Q: What does r²SCAN+rVV10 give for Bi2Pd in #139?
A: The Pd-site V_zz is -1.84 ×10²¹ V/m², the η of the EFG at Pd is 0.00, the Pd NQCC (absolute value) is 29.3 MHz, the highest NQR transition frequency for Pd is 8.79 MHz, the Bi-site V_zz is 1.63 ×10²¹ V/m² and the η of the EFG at Bi is 0.00.

Q: What does r²SCAN+rVV10 give for Ag4Ba4Si2Te9 in #55?
A: The Ba-site V_zz is 2.50 ×10²¹ V/m², the η of the EFG at Ba is 0.82, the Ba NQCC (absolute value) is 14.3 MHz, the highest NQR transition frequency for Ba is 7.88 MHz, the Si-site V_zz is -2.71 ×10²¹ V/m² and the η of the EFG at Si is 0.43.

Task: estimate the r²SCAN+rVV10 result for PaNaBrCl4 in #12.
Answer: Na-site V_zz 0.54 ×10²¹ V/m², η of the EFG at Na 0.08, Na NQCC (absolute value) 1.37 MHz, highest NQR transition frequency for Na 0.684 MHz, Br-site V_zz -12.7 ×10²¹ V/m² and η of the EFG at Br 0.41

Task: estimate the r2SCAN meta-GGA result for La12Rh6Sn in Im-3.
Answer: Sn-site V_zz 0.00 ×10²¹ V/m²

Q: What does r2SCAN meta-GGA give for OsAmBa2O6 in #225?
A: The Ba-site V_zz is -0.84 ×10²¹ V/m², the η of the EFG at Ba is 0.00, the Ba NQCC (absolute value) is 4.77 MHz, the highest NQR transition frequency for Ba is 2.38 MHz, the O-site V_zz is 5.32 ×10²¹ V/m² and the η of the EFG at O is 0.00.

Q: What does r²SCAN+rVV10 give for Np2MnCs2Se6 in #12?
A: The Cs-site V_zz is -12.5 ×10²¹ V/m², the η of the EFG at Cs is 0.00, the Cs NQCC (absolute value) is 1.03 MHz, the highest NQR transition frequency for Cs is 0.221 MHz, the Mn-site V_zz is 0.62 ×10²¹ V/m² and the η of the EFG at Mn is 0.32.

Q: What does r2SCAN meta-GGA give for ordered Hf0.5Ti0.5CoIrZn in #115?
A: The Ti-site V_zz is -0.31 ×10²¹ V/m² and the η of the EFG at Ti is 0.89.

Task: estimate the r²SCAN+rVV10 result for CsAsS2 in C2/c.
Answer: Cs-site V_zz -7.66 ×10²¹ V/m², η of the EFG at Cs 0.85, Cs NQCC (absolute value) 0.635 MHz, highest NQR transition frequency for Cs 0.126 MHz, As-site V_zz -17.6 ×10²¹ V/m² and η of the EFG at As 0.83

Q: What does r2SCAN meta-GGA give for SnMgO3 in #62?
A: The Mg-site V_zz is -1.91 ×10²¹ V/m², the η of the EFG at Mg is 0.05, the Mg NQCC (absolute value) is 9.20 MHz, the highest NQR transition frequency for Mg is 2.76 MHz, the Sn-site V_zz is 6.75 ×10²¹ V/m² and the η of the EFG at Sn is 0.23.

Task: estimate the r²SCAN+rVV10 result for AgBa3As4 in #71.
Answer: Ag-site V_zz 10.0 ×10²¹ V/m², η of the EFG at Ag 0.18, As-site V_zz 22.8 ×10²¹ V/m², η of the EFG at As 0.81, As NQCC (absolute value) 171 MHz and highest NQR transition frequency for As 94.4 MHz

Task: estimate the r2SCAN meta-GGA result for Mg5YLa6 in #65.
Answer: Y-site V_zz -1.64 ×10²¹ V/m² and η of the EFG at Y 0.32

Q: What does r2SCAN meta-GGA give for In6Fe6Sc in #71?
A: The Sc-site V_zz is -0.63 ×10²¹ V/m², the η of the EFG at Sc is 0.73, the Sc NQCC (absolute value) is 3.36 MHz and the highest NQR transition frequency for Sc is 0.678 MHz.

Task: estimate the r2SCAN meta-GGA result for AcScGeO5 in C2/c.
Answer: Sc-site V_zz -10.3 ×10²¹ V/m², η of the EFG at Sc 0.12, Sc NQCC (absolute value) 54.8 MHz, highest NQR transition frequency for Sc 11.7 MHz, Ac-site V_zz 50.8 ×10²¹ V/m² and η of the EFG at Ac 0.44

Task: estimate the r2SCAN meta-GGA result for Ni3Co2La in #51.
Answer: La-site V_zz 5.75 ×10²¹ V/m², η of the EFG at La 0.12, La NQCC (absolute value) 28.6 MHz, highest NQR transition frequency for La 6.13 MHz, Co-site V_zz -4.92 ×10²¹ V/m² and η of the EFG at Co 0.56

Task: estimate the r2SCAN meta-GGA result for Fe2Co5AlB2 in P4/mbm.
Answer: B-site V_zz -0.41 ×10²¹ V/m², η of the EFG at B 0.61, B NQCC (absolute value) 0.398 MHz and highest NQR transition frequency for B 0.211 MHz

Task: estimate the r2SCAN meta-GGA result for ZrTlKF6 in #163.
Answer: Zr-site V_zz 4.13 ×10²¹ V/m², η of the EFG at Zr 0.00, Zr NQCC (absolute value) 17.6 MHz, highest NQR transition frequency for Zr 5.27 MHz, F-site V_zz 2.39 ×10²¹ V/m² and η of the EFG at F 0.31